Calculations on LaTeBr (space group P4/nmm) with PET-OMAD-S (machine-learned potential) yield a unit cell volume (6 atoms) of 181.9 Å³.
Calculations on Fr₂CaBr₄ (space group I4/mmm) with r2SCAN+rVV10 yield a cell volume V of 578.6 Å³ and a number of atoms in the cell of 14.
With DFT (PBE), we obtain for K₂PbO₃ (potassium plumbate) (space group Cmc2₁) a volume of the unit cell of 464.0 Å³ and a number of formula units Z of 4.
Calculations on Mg₃Ga₂Se₆ (space group R3) with DFT (r2SCAN) yield a unit cell volume (hexagonal axes) of 875.8 Å³, a number of atoms in the cell of 33 and a volume per atom of 26.54 Å³.
With PET-OMat-S (machine-learned potential), we obtain for NiPt2Co (space group P4/mmm) a conventional cell volume of 53.55 Å³ and a number of atoms in the cell of 4.
With PET-MAD-S 1.6 (machine-learned potential), we obtain for HfNbCu (space group P4/nmm) a unit cell volume of 102.8 Å³ and a number of atoms in the cell of 6.
Calculations on Ta4Co5Sb5 (space group I-4) with DFT (r2SCAN) yield a volume of the unit cell of 507.1 Å³ and a number of formula units Z of 2.
With r2SCAN+D4, we obtain for 1T-ZrTe2 (space group P-3m1) a volume of the conventional unit cell (Z = 1) of 94.62 Å³ and a volume per atom of 31.54 Å³.